Calculated properties

r2SCAN+rVV10 predicts that Mg2SbI in R-3m, No. 166 has an electron density-of-states effective mass of 1.806 m_0, a lightest principal electron mass of 0.37 m_0, a largest principal value of the conduction-band effective mass tensor of 1.226 m_0, an interband spacing to the next-higher band at the electron band edge of 0.39 eV, a hole density-of-states effective mass of 2.266 m_0 and a hole effective mass in the lightest direction of 0.569 m_0.
DFT-r2SCAN predicts that PtSi2As2 in P21, No. 4 has a formation energy from the elements of -0.33 eV/atom.
DFT-PBEsol gives C15 LuNi2 an a-axis lattice constant of 6.971 Å, a mass density of 11.47 g cm⁻³ and a ⟨dNN⟩ of 2.606 Å. As measured, it has a = 7.085 Å (C15 Cu2Mg type).
DFT-r2SCAN predicts that Ag3P2Te in P21/c, No. 14 has a mass density of 6.43 g cm⁻³, a ΔE vs. competing phases of 32 meV/atom and a cohesive energy of 2.99 eV/atom.
PBEsol, from the optical spectrum gives Y4NiCu3Si4 in P-6m2, No. 187 (wavelength: 633, thickness: 10) a Drude plasma energy ħω_p of 2.79 eV.
DFT-PBE predicts that Zr2N2S in P-3m1 has a mass density of 5.48 g cm⁻³ and a cohesive energy of 6.90 eV/atom.
DFT-r2SCAN predicts that Ti2Ga in P63/mmc, No. 194 has a spin polarization of the current (negative for minority spin) of -16 %.
r2SCAN+U gives Fe4SiO5(PO4)F in I-4m2 a formation energy from the elements of -2.21 eV/atom.
DFT-r2SCAN predicts that Be4SiN4 in P63mc, No. 186 has a formation energy from the elements of -1.18 eV/atom.
DFT-r2SCAN gives Lu2Hf2O7 in P1 a mass density of 9.97 g cm⁻³, a ΔE vs. competing phases of 34 meV/atom and a cohesive energy of 7.57 eV/atom. In experiments on Lu2Hf2O7 (defect-fluorite, Fm-3m), the density is 9.95 g/cm³.
HSE06+D3 gives InAlS3 in P21, No. 4 an average volume per atom of 22.8 Å3/atom.
rVV10 gives D022 TiAl3 in I4/mmm (at 6 GPa) a lowest q = 0 optical phonon frequency ν_opt (minus sign if imaginary) of 214.2 cm^-1.
r2SCAN+D4 predicts that MoO3·H2O in Cc, No. 9 has a formation energy from the elements of -1.65 eV/atom. In the lab, MoO3(H2O) (phase not stated) shows a formation enthalpy of -1075 kJ/mol (298 K).
DFT-HSE06 predicts that TlMgBr3 in R-3, No. 148 has a theoretical Eg^dir of 4.35 eV.
DFT-r2SCAN gives a WSiGe(010) slab in Pmmn, No. 59 (12.1 Å thick film) (remark: doubtful: it includes the strain energy of another functional's geometry) a surface energy of 2.08 J/m².
DFT-r2SCAN predicts that Sr2Lu2Hg3O8 in R-3m, No. 166 has a mass density of 7.97 g cm⁻³, a ΔE vs. competing phases of 19 meV/atom and a cohesive energy of 4.73 eV/atom.